Simulation summary

With GGA-PBEsol, we obtain for KAgSb2S4 [C2] a volume of the unit cell (Z = 2) of 415.4 Å³.
Calculations on orthorhombic In5N2As3 [Imm2] with HSE yield a cell volume V (Z = 2) of 447.5 Å³.
Calculations on Cr2Ru3Al [P4/mmm] with GGA-PBEsol yield a conventional cell volume of 76.77 Å³ and a number of atoms in the cell of 6.
Calculations on Rb6ZnO4 [P63mc] with r²SCAN yield a cell volume (22 atoms) of 467.1 Å³ and a volume per atom of 21.23 Å³.
With GGA-PBE, we obtain for rhombohedral Al3FeSc2 [R-3m] a unit cell volume (hexagonal axes) of 306.3 Å³ and a number of atoms in the cell of 18.
Calculations on tetragonal VNbK2O6 [P4/mmm] with PBE+U yield a unit cell volume (Z = 1) of 124.7 Å³.
Calculations on trigonal NbSnHf2Se8 [P3m1] with r²SCAN+rVV10 yield a cell volume V of 296.5 Å³ and a number of atoms in the cell of 12.
Calculations on A15 tantalum with OFR2 yield a unit cell volume (8 atoms) of 145.8 Å³.
With DFT-LDA, we obtain for rock-salt silver chloride [Fm-3m] a cell volume V of 153.9 Å³ and a number of formula units Z of 4.
Calculations on stillwellite-type lead borophosphate with r²SCAN yield a unit cell volume of 285.8 Å³, a number of formula units Z of 3 and a volume per atom of 11.91 Å³.
With r²SCAN, we obtain for monoclinic AuPd8Te2 [C2/m] a unit cell volume (22 atoms) of 371.6 Å³.
With GGA-PBEsol, we obtain for orthorhombic CrZrSi4C6 [Pmm2] a volume of the conventional unit cell of 134.4 Å³, a number of atoms in the cell of 12 and a volume per atom of 11.20 Å³.